First-principles data

We ran the Bethe-Salpeter equation for an X-ray absorption spectrum (on r2SCAN's bands) on ZnN2O2F4 (P2_1/c) and found that its Bethe–Salpeter N 1s photoabsorption cross section at the lowest-energy peak is 9.62 Mb.